| compound | symmetry | functional | energy above the ground-state hull [meV/atom] | cohesive energy per atom [eV atom⁻¹] | Fermi-level density of states [per eV per atom] | Sommerfeld constant without mass enhancement [mJ/(mol K²)] | D_calc [g/cc] | ΔE_f with SOC [eV atom⁻¹] |
|---|---|---|---|---|---|---|---|---|
| Hf3Pd4P4 | Pm | r2SCAN | 10 | 5.46 | 0.09 | 2.3 | 9.88 | -0.997 |